fluorite-type PtAl2 in Fm-3m, cubic by WC → unit cell volume (Z = 4) 206.2 Å³
CaWS4 in I4_1/a, tetragonal by DFT (PBEsol) → conventional cell volume 559.8 Å³, number of formula units Z 4
Rb2PtCl4 in P4/mmm, tetragonal by MACE-MPA-0+D3(BJ) (machine-learned potential) → conventional cell volume (7 atoms) 223.1 Å³
Ga4GeS4 in Pa-3, cubic by HSEsol → conventional cell volume 1482 Å³, number of formula units Z 8
Li2HgSiS2Se2 in Fmm2, orthorhombic by B1WC → unit-cell volume 694.0 Å³, number of atoms in the cell 32
Y5AsS4 in Immm, orthorhombic by r2SCAN meta-GGA → unit cell volume 436.4 Å³, number of formula units Z 2, volume per atom 21.82 Å³
ordered CuSn1.5Ge0.5Te3 in C2/m, monoclinic by DFT (PBEsol) → cell volume V 611.6 Å³, number of atoms in the cell 24
LaGe5 in Immm, orthorhombic by r2SCAN meta-GGA → unit cell volume 254.1 Å³, number of formula units Z 2
WFeCo3Cu3 in P-4m2, tetragonal by DFT (PBEsol) → unit-cell volume (8 atoms) 90.71 Å³, volume per atom 11.34 Å³
YFeSi in Pnma by DFT (PBEsol) → unit cell volume (Z = 4) 192.5 Å³
Ta3GeC in Cmcm by r2SCAN meta-GGA → volume of the unit cell (Z = 4) 290.6 Å³, volume per atom 14.53 Å³
In4GaAlN6 in P3m1, trigonal by GFN1-xTB (tight binding) → conventional cell volume (Z = 1) 188.0 Å³, volume per atom 15.67 Å³
Ta2WRu in Fm-3m, cubic by HSE06 hybrid DFT → volume of the conventional unit cell 258.6 Å³, number of atoms in the cell 16, volume per atom 16.16 Å³
Hf6CrSn2 in P-62m, hexagonal by MS1 → volume of the unit cell (Z = 1) 184.7 Å³, volume per atom 20.53 Å³
Gd2NiAl4Si2 in I4/mmm, tetragonal by MACE-MPA-0 (machine-learned potential) → cell volume (Z = 2) 330.6 Å³
HgZn3Te4 in P3m1, trigonal by r2SCAN meta-GGA → cell volume 241.9 Å³, number of formula units Z 1
Be49C17N10 in Cm, monoclinic by r2SCAN meta-GGA → unit-cell volume (Z = 2) 1028 Å³
ScPt7 in Fm-3m by SCAN → conventional cell volume (Z = 4) 480.9 Å³
RbLiH2Br2Cl2 in C2, monoclinic by HSE06 hybrid DFT → volume of the unit cell 430.9 Å³, number of formula units Z 2
α-LaC2 by DFT (PBE) → conventional cell volume (6 atoms) 102.6 Å³, volume per atom 17.10 Å³
ordered CdTe0.75S0.25 in P-4m2, tetragonal by r²SCAN+rVV10 → unit cell volume 255.6 Å³, number of atoms in the cell 8
Ti2PtSi2 in P4/mbm, tetragonal by r2SCAN meta-GGA → volume of the conventional unit cell 146.9 Å³, number of atoms in the cell 10
V3Mo2Ru in Cmmm by r2SCAN meta-GGA → cell volume V 335.3 Å³, number of formula units Z 4, volume per atom 13.97 Å³
CaGa2O4 in Pna21 by HSEsol → conventional cell volume 714.0 Å³, number of atoms in the cell 56
Zn3CSe in R32, rhombohedral by rev-vdW-DF2 → unit cell volume (hexagonal axes, 30 atoms) 504.3 Å³
Li2MoO4 in Fd-3m, cubic by r2SCAN meta-GGA → unit cell volume 592.1 Å³, number of formula units Z 8
Ca2OsH6 in Fm-3m by DFT (PBEsol) → volume of the unit cell 365.1 Å³, number of atoms in the cell 36, volume per atom 10.14 Å³
Ti2CAs in P6_3/mmc, hexagonal by TPSS → unit cell volume 105.9 Å³, number of formula units Z 2
Nb2BS in P6_3/mmc, hexagonal by r2SCAN meta-GGA → unit cell volume (Z = 2) 113.7 Å³
WMoPtAl in F-43m, cubic by MACE-MPA-0 (machine-learned potential) → volume of the conventional unit cell 238.0 Å³, number of atoms in the cell 16
Pr2Ni3As2P2 in P-4m2, tetragonal by r2SCAN meta-GGA → volume of the unit cell (9 atoms) 154.7 Å³
Cs2AcNpSe4 in P2/m, monoclinic by r²SCAN+rVV10 → unit-cell volume (8 atoms) 289.0 Å³